[QSGW with the vertex] Zn2As2O7 (zinc pyroarsenate) [C2/c]: vertex-corrected QSGW band gap = 6.09 eV, smallest direct gap in vertex-corrected quasiparticle self-consistent GW = 6.09 eV
[QSGW with the vertex] barium silver oxide (BaAg2O2) [I41/amd]: vertex-corrected QSGW band gap = 3.92 eV, smallest direct gap in vertex-corrected quasiparticle self-consistent GW = 3.92 eV
[QSGW with the vertex] calcium cadmium oxide (Ca3CdO4) [P4/mmm]: vertex-corrected QSGW band gap = 4.42 eV, smallest direct gap in vertex-corrected quasiparticle self-consistent GW = 5.26 eV
[QSGW with the vertex] 2H-SiC [P63mc]: vertex-corrected QSGW band gap = 3.70 eV, smallest direct gap in vertex-corrected quasiparticle self-consistent GW = 5.52 eV; vs experiment: band gap = 3.2 eV (2H); SiC (cubic, F-43m): smallest direct gap = 6.0 eV (300 K)
[QSGW with the vertex] rhombohedral germanium(II) telluride: vertex-corrected QSGW band gap = 0.79 eV, smallest direct gap in vertex-corrected quasiparticle self-consistent GW = 0.98 eV; vs experiment: optical gap = 0.8 eV (crystalline, approximate absorption edge, probably Burstein-shifted above the true gap)